compound	symmetry	functional	result
BiMgSc	P4/nmm	r2SCAN	unit cell volume 152.9 Å³; number of formula units Z 2
Ba2H2S	P-3m1	PET-OMAD-S (machine-learned potential)	unit cell volume (5 atoms) 124.5 Å³
Ba3Ge3PbSn2Sr3	C2	PBEsol	unit cell volume (24 atoms) 798.6 Å³; volume per atom 33.28 Å³
CdY	Pm-3m	MACE-MPA-0 (machine-learned potential)	unit cell volume 52.86 Å³; number of atoms in the cell 2